Computed values

r²SCAN gives monoclinic KScBr$_{4}$ (space group P2$_{1}$/c, No. 14) a formation energy per atom of -1.9 eV/atom. HSE06 gives trigonal Li$_{4}$H$_{3}$F (space group P3m1, No. 156) a formation energy per atom of -1.1 eV/atom. r²SCAN gives monoclinic Lu$_{2}$CdTiO$_{6}$ (space group Cm, No. 8) a formation energy per atom of -3.1 eV/atom. PBE predicts that rhombohedral MgTiSe$_{3}$ (space group R$\bar{3}$, No. 148) has a formation energy per atom of -1.1 eV/atom. RPBE gives monoclinic Sc$_{2}$AlInSi$_{4}$O$_{14}$ (space group C2, No. 5) (remark: doubtful: it includes the strain energy of another functional's geometry) a formation energy per atom of -2.6 eV/atom. PBEsol predicts that tetragonal Mg$_{2}$Ru$_{2}$Al (space group I4/mmm, No. 139) has a formation energy per atom of -0.2 eV/atom. r²SCAN gives molybdomenite (lead(II) selenite) a formation energy per atom of -1.1 eV/atom. As measured, it has a formation enthalpy of -537.6 kJ/mol (monoclinic, 298 K). r²SCAN+D3(BJ) gives trigonal MgZn$_{2}$S$_{3}$ (space group P3m1, No. 156) a formation energy per atom of -1.3 eV/atom.